Simulation summary

HSEsol predicts that CsNaRbSb (space group P-3m1) has a cell volume per atom of 42 Å³ per atom.
DFT-LDA predicts that AsB2N (space group P-4m2) ((001) in-plane biaxial strain of +1%) has a cell volume per atom of 9 Å³ per atom.